With PBEsol+DMFT, we obtain for Hf2Ni (I4/mcm) a calculated band gap E<sub>g</sub> of 0.0 eV. Experiment gives it a band gap of 0 eV (C16, a metal, no gap).

Calculations on the (010) surface of Ag3Zn3Al2 (C2/m) (9.1 Å film) with GGA-PBEsol yield a calculated band gap E<sub>g</sub> of 0.0 eV.